r2SCAN run on K2PtIn2O6 (C2/m) finished: quadrupole coupling size (In) = 180 MHz, highest NQR line (In) = 30.0 MHz
r2SCAN run on MgAg₈Ga₂ (No. 12) finished: quadrupole coupling size (Ga) = 9.42 MHz, highest NQR line (Ga) = 4.79 MHz